First-principles data

We ran r2SCAN+rVV10 on In(SH)S (Pmn21) and found that its unit cell volume is 169.9 Å³ and its number of formula units Z is 2.
When GaCN2 (P63/mmc) is calculated with PET-OMAD-S (machine-learned potential), the cell volume V is 86.93 Å³ and the number of atoms in the cell is 8.
We ran r2SCAN meta-GGA on CaLu2O4 (P4122) and found that its volume of the conventional unit cell is 409.9 Å³ and its number of formula units Z is 4.
When GaAlP2 (R3m) is calculated with DFT (PBE), the cell volume (hexagonal axes, 12 atoms) is 250.3 Å³ and the volume per atom is 20.86 Å³.
We ran SevenNet-l3i5 (machine-learned potential) on the Zr-Ag-Al-Ga compound Zr4Ag4Al3Ga (Imm2) and found that its unit cell volume is 446.3 Å³, its number of formula units Z is 2 and its volume per atom is 18.59 Å³.
When ordered CoNiAl1.5In0.5 (I4mm) is calculated with DFT (PBEsol), the unit cell volume (16 atoms) is 197.7 Å³.
When Sn2GePb (Pm) is calculated with DFT-LDA, the unit cell volume (Z = 3) is 372.4 Å³.
We ran PBE0 on Tl2Te (thallium telluride) (C2/c) and found that its volume of the unit cell (Z = 44) is 4642 Å³ and its volume per atom is 35.17 Å³.
When Na3In5Si8O24 (C2) is calculated with r2SCAN+rVV10, the unit-cell volume is 944.8 Å³ and the number of formula units Z is 2.
When TaIrV (Pnma) is calculated with PET-OMat-S (machine-learned potential), the volume of the conventional unit cell is 190.3 Å³ and the number of formula units Z is 4.
When Rb2LiRhBr6 (rubidium lithium rhodium bromide) (P-3m1) is calculated with HSE06 hybrid DFT, the unit cell volume is 314.2 Å³ and the number of atoms in the cell is 10.
We ran PET-MAD-S 1.6 (machine-learned potential) on MgZnO2 (magnesium zinc oxide) (P3m1) and found that its cell volume is 47.15 Å³ and its number of formula units Z is 1.
We ran r2SCAN+rVV10 on Au2WSe4 (gold tungsten selenide) (I-42m) and found that its volume of the conventional unit cell (Z = 2) is 362.2 Å³ and its volume per atom is 25.87 Å³.
When Pb2SeS (R-3m) is calculated with r2SCAN+rVV10, the cell volume V (hexagonal axes) is 330.8 Å³, the number of formula units Z is 3 and the volume per atom is 27.57 Å³.
When Li2AcBSe3S (Cm) is calculated with SCAN+rVV10, the cell volume is 332.4 Å³ and the number of atoms in the cell is 16.
When BaAg2SiS4 (I-42m) is calculated with r2SCAN+rVV10, the cell volume (Z = 2) is 361.9 Å³ and the volume per atom is 22.62 Å³.
When CaAl2S4 (I422) is calculated with r2SCAN meta-GGA, the unit cell volume is 308.1 Å³ and the number of formula units Z is 2.
When Tl2CdI2Cl2 (I4/mmm) is calculated with r2SCAN meta-GGA, the unit cell volume (14 atoms) is 478.8 Å³ and the volume per atom is 34.20 Å³.
We ran r2SCAN+D4 on Sr5Nb4O15 (strontium niobium oxide) (P-3c1) and found that its unit cell volume (48 atoms) is 635.0 Å³.
When BiAlH6 (bismuth aluminum hydride) (Fm-3m) is calculated with PET-OMAD-S (machine-learned potential), the volume of the conventional unit cell is 451.0 Å³ and the number of formula units Z is 4.
When HfZrTiVS8 (P2/m) is calculated with rev-vdW-DF2, the unit cell volume is 239.9 Å³ and the number of formula units Z is 1.
When Mg4BiAsN6 (Cm) is calculated with DFT (PBEsol), the conventional cell volume (Z = 2) is 317.6 Å³.
When orthorhombic SrH2 is calculated with SevenNet-0 (machine-learned potential), the unit-cell volume is 179.3 Å³, the number of atoms in the cell is 12 and the volume per atom is 14.94 Å³.
When ScNi3Si2 (scandium nickel silicide) (P6/mmm) is calculated with MACE-MPA-0 (machine-learned potential), the volume of the conventional unit cell (6 atoms) is 79.26 Å³.
We ran r2SCAN meta-GGA on Pt7PdGeSi7 (Pm) and found that its cell volume is 243.4 Å³, its number of atoms in the cell is 16 and its volume per atom is 15.22 Å³.
When CuMnFeTe3 (copper manganese iron telluride) (P21/m) is calculated with r2SCAN+rVV10, the volume of the conventional unit cell (Z = 2) is 289.1 Å³ and the volume per atom is 24.09 Å³.
We ran BEEF-vdW on the Ru-Ir-Cu-Al compound Ru2IrCuAl2 (P4/mmm) and found that its conventional cell volume is 81.34 Å³ and its number of formula units Z is 1.
We ran r2SCAN+U+rVV10 on LiCuO2 (lithium copper oxide) (R-3m) and found that its unit cell volume (hexagonal axes) is 101.5 Å³ and its number of formula units Z is 3.
When C16H17ClO4 (P-1) is calculated with r2SCAN+rVV10, the volume of the unit cell is 720.5 Å³ and the number of formula units Z is 2.
We ran DFT (PBE) on TaVO5 (I4mm) and found that its unit cell volume (14 atoms) is 242.2 Å³.
When ordered Hg0.5Zn0.5S0.25Se0.75 (R3m) is calculated with DFT (PBEsol), the cell volume (hexagonal axes) is 593.4 Å³, the number of atoms in the cell is 24 and the volume per atom is 24.72 Å³.
We ran rev-vdW-DF2 on Zn2P2Se6 (R-3) and found that its cell volume (hexagonal axes) is 685.5 Å³ and its number of atoms in the cell is 30.